Within HSE06+SOC, HNdS (P4/nmm) is found to have a magnetic moment per atom of 1.0 μ_B/atom.
Within r²SCAN, Ga$_3$RhTi (Pm$\bar{3}$m) is found to have a magnetic moment per atom of 0.0 μ_B/atom.
Within MS-PBEl, cubic praseodymium aluminate is found to have a magnetic moment per atom of 0.4 μ_B/atom.
Co$_2$Cu$_3$NiSn$_2$ (Pm) was studied in SOGGA11, where its magnetic moment per atom equals 0.2 μ_B/atom.
Within r²SCAN, Al$_2$CdGeP$_4$ (I$\bar{4}$2m) is found to have a magnetic moment per atom of 0.0 μ_B/atom.
Fe6OF11 (Amm2) was studied in r2SCAN+U, where its magnetic moment per atom equals 0.1 μ_B/atom.
Within r2SCAN+rVV10, BiCuSe$_2$ (P3m1) is found to have a magnetic moment per atom of 0.0 μ_B/atom.
Within r²SCAN, Ir$_2$PuSi$_2$ (P4/nmm) (uniaxially strained by +0.75% along [110]) (remark: not the ground state) is found to have a magnetic moment per atom of 1.0 μ_B/atom.
BSc$_6$ (P$\bar{3}$1m) was studied in r²SCAN, where its magnetic moment per atom equals 0.0 μ_B/atom.
F$_6$In$_2$MnZn (Fm$\bar{3}$m) (uniaxially strained by -1% along [110]) was studied in PBEsol+U, where its magnetic moment per atom equals 0.5 μ_B/atom.
Ce$_3$O$_6$V (R$\bar{3}$) was studied in r2SCAN+U, where its magnetic moment per atom equals 0.5 μ_B/atom.
Co$_3$Fe$_7$Ni$_3$Pd (P4mm) was studied in PBEsol+SOC, where its magnetic moment per atom equals 1.8 μ_B/atom.